DFT results

HSE06 hybrid DFT gives ZnPtHfMg (#216) a computed E_gap of 0.00 eV.
r2SCAN+rVV10 predicts that SnGeCl4 (#12) has a computed E_gap of 2.55 eV.
HSE06 hybrid DFT predicts that CrAl3Zn2O8 (#166) has a computed E_gap of 5.30 eV.
HSE06 hybrid DFT predicts that Al6N2P3As (P3m1) (at 8 GPa) has a computed E_gap of 0.28 eV.
r2SCAN meta-GGA gives BiNa2RbCs3As (#156) a computed E_gap of 0.45 eV.
r2SCAN meta-GGA predicts that Sc8As3Se4 (#12) has a computed E_gap of 0.00 eV.
DFT (PBEsol) gives PtPdB (#10) (2 + 2 superlattice) a computed E_gap of 0.00 eV.
r2SCAN meta-GGA gives TaRu6In5 (Cmmm) a computed E_gap of 0.00 eV.
r2SCAN meta-GGA gives SnZrO4 (#13) a computed E_gap of 4.12 eV.
GW (G₀W₀@r2SCAN) predicts that andalusite-type Al2GeO5 has a computed E_gap of 7.14 eV.
r2SCAN meta-GGA gives Ga3Au4AgBa2 (#115) a computed E_gap of 0.00 eV.
HSE06 hybrid DFT gives Sn4Tl2K3 (#71) a computed E_gap of 0.66 eV.